First-principles data

compound; space group; theory; result
Bi₃B₅O₁₂; Pnma, no. 62; r2SCAN+rVV10; "E_exf 70.1 meV Å⁻²; E_exfol/atom 88 meV per atom; rigid-layer exfoliation energy 89.4 meV Å⁻²"
ZnHCl; P2₁/c, no. 14; r2SCAN+rVV10; "E_exf 13.4 meV Å⁻²; E_exfol/atom 38 meV per atom; ionization potential (IP) of the isolated layer 7.62 eV; single-layer electron affinity 3.07 eV"
In₃Se₄; R-3m, no. 166; r2SCAN+rVV10; "E_exf 17.5 meV Å⁻²; E_exfol/atom 35 meV per atom; exfoliation energy from a more stable stacking 17.8 meV Å⁻²; Fermi-level DOS of the isolated layer 0.14 per eV per atom; single-layer work function Φ 5.16 eV"
tritin octafluoride; P2₁/c, no. 14; r2SCAN+rVV10; E_exf 20.6 meV Å⁻²
technetium trichloride; R-3m, no. 166; r2SCAN+rVV10; "E_exf 12.5 meV Å⁻²; E_exfol/atom 47 meV per atom; ionization potential (IP) of the isolated layer 7.04 eV; single-layer electron affinity 5.92 eV"
PbHfCl₆; P-31c, no. 163; r2SCAN+rVV10; "E_exf 9.3 meV Å⁻²; E_exfol/atom 49 meV per atom; exfoliation energy from a more stable stacking 9.5 meV Å⁻²; ionization potential (IP) of the isolated layer 7.87 eV"
TaTe₅; Cmcm, no. 63; r2SCAN+rVV10; "E_exf 18.1 meV Å⁻²; E_exfol/atom 80 meV per atom; Fermi-level DOS of the isolated layer 0.28 per eV per atom; single-layer work function Φ 4.15 eV; overall nucleus-to-nucleus thickness of the 2D sheet 4.76 Å"
Ta2NiTeSe4; Cmcm; r2SCAN+rVV10; "E_exf 19.3 meV Å⁻²; E_exfol/atom 67 meV per atom; exfoliation energy from a more stable stacking 20.2 meV Å⁻²; Fermi-level DOS of the isolated layer 0.25 per eV per atom; VB–CB overlap (monolayer) 0.12 eV"
gadolinium iodide; R-3, no. 148; r2SCAN+rVV10; "E_exf 11.3 meV Å⁻²; E_exfol/atom 70 meV per atom; ionization potential (IP) of the isolated layer 6.89 eV"
IrVTe₄; Cm, no. 8; r2SCAN+rVV10; "E_exf 24.8 meV Å⁻²; E_exfol/atom 100 meV per atom; vacuum potential jump across the isolated layer 0.01 eV"
Ge₂P₂Se₆; Pc, no. 7; r2SCAN+rVV10; "E_exf 24.1 meV Å⁻²; E_exfol/atom 80 meV per atom; ionization potential (IP) of the isolated layer 5.77 eV; single-layer electron affinity 3.71 eV"
VSe2; R3m; r2SCAN+rVV10; E_exf 21.72 meV Å⁻²
silicon telluride; P-31m, no. 162; r2SCAN+rVV10; "E_exf 19.9 meV Å⁻²; E_exfol/atom 79 meV per atom; exfoliation energy from a more stable stacking 20.8 meV Å⁻²; Fermi-level DOS of the isolated layer 0.48 per eV per atom; single-layer work function Φ 4.75 eV"
MnGe₂Se₄; C2/m, no. 12; r2SCAN+rVV10; "E_exf 15.9 meV Å⁻²; exfoliation energy per unit area without the van der Waals term 3.91 meV Å⁻²"
AgVP2S6; P2/c; r2SCAN+rVV10; "E_exf 16.4 meV Å⁻²; E_exfol/atom 52 meV per atom; ionization potential (IP) of the isolated layer 6.19 eV; single-layer electron affinity 5.55 eV; overall nucleus-to-nucleus thickness of the 2D sheet 3.71 Å"
Cs₂Sn(NH₂)₆; P-3, no. 147; r2SCAN+rVV10; "E_exf 20.1 meV Å⁻²; E_exfol/atom 39 meV per atom; ionization potential (IP) of the isolated layer 4.07 eV; single-layer electron affinity 0.93 eV"